Formula	Symmetry	Functional	Result
C10H16O4	P21, no. 4	r2SCAN+rVV10	volume of the unit cell 475.8 Å³; number of atoms in the cell 60
MgPbF6	R-3, no. 148	r2SCAN meta-GGA	volume of the unit cell (hexagonal axes, 24 atoms) 278.5 Å³
InSnBr3	Pnma, no. 62	DFT (PBEsol)	volume of the unit cell (20 atoms) 632.0 Å³; volume per atom 31.60 Å³
CO2	P42/mnm, no. 136	PBEsol+D3(BJ)	volume of the unit cell 83.64 Å³; number of atoms in the cell 6; volume per atom 13.94 Å³